crystal; space group; case; method; remark; result
Y3LuO6; P3m1, #156; -; DFT (PBEsol); -; static dielectric constant ε0 19.8
InVO4; I41/amd, #141; conduction-band electrons; HSE06+SOC; -; "Seebeck coefficient S at T = 900 K and doping concentration 1e+18 cm⁻³ -794 μV/K; Seebeck coefficient S at T = 900 K and doping concentration 1e+19 cm⁻³ -595 μV/K; Seebeck coefficient S at T = 900 K and doping concentration 1e+20 cm⁻³ -397 μV/K; Seebeck coefficient S at T = 900 K and doping concentration 1e+21 cm⁻³ -201 μV/K"
Ga(PHS3)(SH); P1, #1; -; r2SCAN+rVV10; -; "energy above hull (E_hull) 87 meV/atom; cohesion energy 3.26 eV/atom; density 2.34 g/cm3"
Sr2FeZnO6; Fm-3m, #225; P = 9 GPa; TM; -; volume per atom 11.1 Å^3/atom
NaCl-type PrBi; -; -; hybrid DFT (HSE06); -; "σ/τ (undoped, 300 K) 100 ×10¹⁸ per Ω m s; σ/τ (undoped, 600 K) 110 ×10¹⁸ per Ω m s; σ/τ (undoped, 900 K) 110 ×10¹⁸ per Ω m s"
Sn4SSeTe2; R-3m, #166; P = 6 GPa; AM05; -; volume per atom 25.4 Å^3/atom
La8Sn2Si; C2/m, #12; -; DFT (r2SCAN); -; "Sn-site Vzz -5.79 ×10²¹ V/m²; EFG asymmetry (Sn) 0.71; Si-site Vzz 0.91 ×10²¹ V/m²; EFG asymmetry (Si) 0.17"
CuInP2Se6; P-31c, #163; -; r2SCAN+rVV10; -; "4p orbital population per Se atom (occupied states) 4.4; occupied Se 4p band centre relative to the VBM -3.39 eV"
Y11Zn4Al9; Cmmm, #65; -; DFT (r2SCAN); -; "ħω_p 2.44 eV; root-mean-square Fermi velocity 3.22 ×10⁵ m/s; product of electrical resistivity ρ and carrier mean free path λ 29.0 ×10⁻¹⁶ Ω m²; smallest intraband plasma frequency 1.65 eV; maximum Drude plasma frequency 3.51 eV; best-axis ρλ 15.3 ×10⁻¹⁶ Ω m²"
Sr2Ge3O8; C2/m, #12; -; DFT (r2SCAN); -; "electron effective mass mn* (density of states) 0.38 m0; CB effective density of states at 300 K 6e+18 cm⁻³; E_CB2 − E_CB1 3.25 eV; effective mass of holes 4.3 m0; m*_DOS,h 8.1 m0; effective density of states in the valence band at 300 K 5.8e+20 cm⁻³"
Ni5Pt6Zn; Cmmm; -; DFT (r2SCAN); -; "minimum Ni–Pt interatomic distance 2.60 Å; minimum Pt–Zn interatomic distance 2.64 Å"
CaY3Pt4; I4/mmm; -; DFT (r2SCAN); -; "D(EF) with spin-orbit interaction 0.48 per eV per atom; atomisation energy per atom including spin-orbit effects 5.53 eV/atom"
Sr3PbSn2O9; P-3m1, #164; -; DFT (PBEsol); -; "lowest photon energy hν with α ≥ 10 μm⁻¹ 3.571 eV; reflectance R at λ = 589 nm 15.27 %; 589 nm refractive index 2.247; optical constant k at λ = 589 nm 0.253; 193 nm refractive index 2.383; optical constant k at λ = 193 nm 1.150"
CoCu; Cmmm, #65; P = 2 GPa; DFT (PBEsol); -; volume per atom 10.8 Å^3/atom
LiScTi2O6; Pmc21, #26; -; DFT (r2SCAN); -; formation energy from the elements -3.33 eV/atom
K3ScSb2Se6; C2/m, #12; -; hybrid DFT (HSE06); -; "calculated smallest direct gap 1.87 eV; calculated energy gap including spin-orbit interaction 1.74 eV; calculated lowest direct bandgap including spin-orbit interaction 1.81 eV"
LaCoC2; Amm2, #38; -; DFT (r2SCAN); -; volume per atom 13.6 Å^3/atom
KZr2(PO4)3; R-3c, #167; 300 K; DFT (r2SCAN); -; CV 1.87 MJ/(m³ K)
(110)-oriented V3Te surface; Pm-3n, #223; -; DFT (r2SCAN); -; work function φ 4.00 eV
ThO_x-layered amorphous SiO2/largely crystalline HfO2 stack; -; -; DFT (r2SCAN); a learned potential made the glass; "ΔVT -0.469 V; added thickness 3.160 Å; energy relative to the crystalline oxide, normalised per cation 0.576 eV"
TlFeUSe3; Cmcm, #63; -; r2SCAN+rVV10; -; "average Bader charge of Tl 0.61 e; average Bader charge of Fe 0.69 e; average Bader charge of U 1.80 e; average Bader charge of Se -1.03 e"
YScO3; Ibca, #73; missing oxygen atom, Wyckoff site 16f, x = 0.12, y = 0.11, z = 0.16; hybrid DFT (HSE06); further charges may be stable; "zero-phonon transition energy for hole capture by the q = +1 defect 3.35 eV; relaxation energy for hole capture in charge state +1 1.09 eV; mean phonon energy ħω for hole capture at q = +1 54 meV; lower-bound Huang-Rhys factor for capture of a hole by the defect with charge +1 20.3; classical activation energy for non-radiative capture of a hole by the defect with charge +1 1.17 eV; Eem (radiative h⁺ capture, initial charge +1) 2.26 eV"
BaMg2H6; P4/mmm; -; hybrid DFT (HSE06); -; formation energy from the elements -0.37 eV/atom
Ni3SnS4; C2, #5; -; DFT (r2SCAN); -; largest sphere-integrated spin magnetisation 0.87 μ_B
ordered In0.25Ga0.75N; R3m, #160; -; r2SCAN+D3(BJ)-ATM; -; formation energy from the elements -0.48 eV/atom
TiMo3N4; Pm-3m, #221; -; DFT (r2SCAN); -; volume per atom 10.1 Å^3/atom
ScRuSbO6; P42nm, #102; -; DFT (r2SCAN); -; bulk modulus B 218 GPa
ordered Mg0.75Hg0.25S; P-43m, #215; uniaxial ε_[001] = -2.25%, ε⊥ = 0; DFT (PBEsol); -; "strain energy per atom 2.628 meV/atom; stress along the uniaxial loading direction (positive for tension) -1.615 GPa"
Ba2Au4Zn3Sn; P-4m2, #115; -; DFT (r2SCAN); -; "5p orbital population per Ba atom (occupied states) 6.0; occupied Ba 5p band centre relative to EF -13.75 eV; 5d orbital population per Au atom (occupied states) 9.8; occupied Au 5d band centre relative to EF -4.74 eV; 3d orbital population per Zn atom (occupied states) 10; occupied Zn 3d band centre relative to EF -7.48 eV"
Mg6ZnVO8; P4/mmm, #123; -; r2SCAN+U; -; "mean Mg on-site force constant 180 N/m; mean Zn on-site force constant 147 N/m; mean V on-site force constant 291 N/m; mean O on-site force constant 189 N/m"
SrMoN3; P1; Mo vacancy, site 1a at 0.48 0.51 0.98; r2SCAN with HSE06 band edges; further charges may be stable; "(+1/0) thermodynamic transition level above the valence band edge 1.41 eV; (+1/0) thermodynamic transition level below the conduction band edge 0.01 eV"
cubic YMg(100)/cubic ZnS(100), coincidence cell 2; -; -; r2SCAN+rVV10; this method failed a lab check: work of separation; work of separation 3.35 J m-2